First-principles data

Compound & Space group & Case & Functional & Seebeck coefficient at 300 K (doping 1e+18 per cm³) [μV/K] & Seebeck coefficient at 300 K (doping 1e+19 per cm³) [μV/K] & Seebeck coefficient at 300 K (doping 1e+20 per cm³) [μV/K] & Seebeck coefficient at 300 K (doping 1e+21 per cm³) [μV/K] \\
\hline
pyrite-type platinum diantimonide & - & hole transport & HSE06 with spin–orbit coupling & 220 & 280 & 149 & 45 \\
monoclinic Sr$_2$TiSnO$_6$ & No. 12 & hole transport & HSE06 with spin–orbit coupling & 687 & 489 & 294 & 130 \\
hexagonal La$_3$AuSnS$_7$ & No. 173 & conduction electrons & HSE06 with spin–orbit coupling & -536 & -339 & -160 & -51 \\
orthorhombic LaOSe & No. 64 & conduction electrons & HSE06 with spin–orbit coupling & -698 & -500 & -304 & -118 \\